cubic ScCuSb (space group #216), compare: mixture | LDA against the same mixture relaxed again | LDA energy relative to the mixture of competing phases: 114 meV atom⁻¹